Computed values

Task: estimate the r²SCAN result for AlCrIr2 in I4/mmm, no. 139.
Answer: interband imaginary permittivity ε″ at 3 eV 21 and interband imaginary permittivity ε″ at 5 eV 10

Q: What does r²SCAN give for Au5Y in P-62m, no. 189?
A: The interband imaginary permittivity ε″ at 0.5 eV is 59, the interband imaginary permittivity ε″ at 0.75 eV is 42, the interband imaginary permittivity ε″ at 1 eV is 28, the interband imaginary permittivity ε″ at 1.25 eV is 20, the interband imaginary permittivity ε″ at 1.5 eV is 13 and the interband imaginary permittivity ε″ at 2 eV is 13.

Q: What does r²SCAN give for CoLaSi3 in I4mm, no. 107?
A: The interband imaginary permittivity ε″ at 3 eV is 15 and the interband imaginary permittivity ε″ at 5 eV is 11.

Task: estimate the r2SCAN+rVV10 result for LaTe2Y in R3m, no. 160.
Answer: interband imaginary permittivity ε″ at 3 eV 4.0 and interband imaginary permittivity ε″ at 5 eV 9.9